First-principles data

[r2SCAN+rVV10, harmonic, at constant volume] In8W7Se15S7 (space group R3): isochoric heat capacity at 298 K from r2SCAN harmonic lattice dynamics = 847 J/(mol K)
[r2SCAN, harmonic, at constant volume] ScPtAl (space group P-62m): isochoric heat capacity at 298 K from r2SCAN harmonic lattice dynamics = 69.6 J/(mol K)
[r2SCAN, harmonic, at constant volume] Sc4SiSe3 (space group I4/mmm), element: Si: isochoric heat capacity at 298 K from r2SCAN harmonic lattice dynamics = 184.8 J/(mol K)
[r2SCAN+rVV10, harmonic, at constant volume] BiScSe3 (space group Pnma): isochoric heat capacity at 298 K from r2SCAN harmonic lattice dynamics = 119.5 J/(mol K)
[r2SCAN, harmonic, at constant volume] Ca7Si16O39 (space group R3): isochoric heat capacity at 298 K from r2SCAN harmonic lattice dynamics = 992 J/(mol K)
[r2SCAN, harmonic, at constant volume] rock-salt ThC (space group Fm-3m): isochoric heat capacity at 298 K from r2SCAN harmonic lattice dynamics = 45.2 J/(mol K) [measured: heat capacity 45.1 J/(mol K) (NaCl type)]
[r2SCAN, harmonic, at constant volume] Sr3Lu4O9 (space group R3): isochoric heat capacity at 298 K from r2SCAN harmonic lattice dynamics = 336 J/(mol K)
[r2SCAN, harmonic, at constant volume] LiMo3N4 (space group R3m): isochoric heat capacity at 298 K from r2SCAN harmonic lattice dynamics = 144.0 J/(mol K)
[r2SCAN, harmonic, at constant volume] V2Ni2Pt (space group Immm): isochoric heat capacity at 298 K from r2SCAN harmonic lattice dynamics = 116.0 J/(mol K)
[r2SCAN, harmonic, at constant volume] BaTa2O6 (space group P63/mcm): isochoric heat capacity at 298 K from r2SCAN harmonic lattice dynamics = 171.0 J/(mol K)
[r2SCAN, harmonic, at constant volume] ordered Mg0.2Zn0.8O (space group C2/m), element: O: isochoric heat capacity at 298 K from r2SCAN harmonic lattice dynamics = 41.4 J/(mol K)
[r2SCAN, harmonic, at constant volume] Ca16BiSi7O31F (space group Cm): isochoric heat capacity at 298 K from r2SCAN harmonic lattice dynamics = 1025 J/(mol K)